Compound  Space group  Case  Functional  Remark  Result
AlN  -  (Mg_Al + Mg_Al) complex  hybrid DFT (HSE06)  -  binding energy (isolated defects minus complex) for (Mg_Al–Mg_Al)^{+} from Mg_Al^{0} + Mg_Al^{0} + h⁺ 0.17 eV; binding energy (isolated defects minus complex) for (Mg_Al–Mg_Al)^{0} from Mg_Al^{0} + Mg_Al^{0} 0.13 eV; binding energy (isolated defects minus complex) for (Mg_Al–Mg_Al)^{-} from Mg_Al^{-} + Mg_Al^{0} 0.29 eV; binding energy (isolated defects minus complex) for (Mg_Al–Mg_Al)^{2-} from Mg_Al^{-} + Mg_Al^{-} -0.62 eV
4H-SiC  No. 186  (H_i + V_C) complex  DFT (r2SCAN)  -  binding energy (isolated defects minus complex) for (V_C–H_i)^{3+} from V_C^{2+} + H_i^{+} 0.84 eV; binding energy (isolated defects minus complex) for (V_C–H_i)^{+} from V_C^{0} + H_i^{+} 2.70 eV; binding energy (isolated defects minus complex) for (V_C–H_i)^{0} from V_C^{+} + H_i^{-} 2.41 eV; binding energy (isolated defects minus complex) for (V_C–H_i)^{-} from V_C^{0} + H_i^{-} 1.63 eV
β-Ga2O3  -  (Li_i + S_O) complex  PBE0  -  binding energy (isolated defects minus complex) for (S_O–Li_i)^{3+} from S_O^{2+} + Li_i^{+} -0.47 eV; binding energy (isolated defects minus complex) for (S_O–Li_i)^{+} from S_O^{0} + Li_i^{+} 0.03 eV
cubic Y2O3  No. 206  (O_i + Si_Y) complex  PBE0  -  binding energy (isolated defects minus complex) for (Si_Y–O_i)^{+} from Si_Y^{+} + O_i^{0} 0.51 eV; binding energy (isolated defects minus complex) for (Si_Y–O_i)^{-} from Si_Y^{+} + O_i^{2-} 1.03 eV; binding energy (isolated defects minus complex) for (Si_Y–O_i)^{3-} from Si_Y^{-} + O_i^{2-} -0.19 eV
m-HfO2  -  (Si_Hf + Ca_Hf) complex  hybrid DFT (HSE06)  the host may rearrange around Ca_Hf–Si_Hf(+1); a lower state of Ca_Hf–Si_Hf(+1) may be missing; the host may rearrange around Ca_Hf(0)  binding energy (isolated defects minus complex) for (Ca_Hf–Si_Hf)^{+} from Ca_Hf^{0} + Si_Hf^{+} 1.27 eV
InGaZnO4  No. 10  (V_In + Mg_Zn) complex, an ordered alloy  DFT (r2SCAN)  Mg_Zn–v_In(-2) can rearrange into a lower defect; Mg_Zn–v_In can rearrange into a lower defect  binding energy (isolated defects minus complex) for (Mg_Zn–V_In)^{2-} from Mg_Zn^{0} + V_In^{2-} -0.09 eV
α-quartz SiO2  No. 154  (Hf_Si + C_O) complex  PBE0  C_O–Hf_Si(+1) may not be converged; the host may rearrange around C_O–Hf_Si(+1)  binding energy (isolated defects minus complex) for (C_O–Hf_Si)^{+} from C_O^{+} + Hf_Si^{0} 0.92 eV
h-BN  No. 194  (V_B + C_B) complex  PBE0  v_B can rearrange into a lower defect  binding energy (isolated defects minus complex) for (C_B–V_B)^{0} from C_B^{+} + V_B^{-} 1.67 eV; binding energy (isolated defects minus complex) for (C_B–V_B)^{-} from C_B^{0} + V_B^{-} 2.69 eV; binding energy (isolated defects minus complex) for (C_B–V_B)^{2-} from C_B^{0} + V_B^{2-} 2.56 eV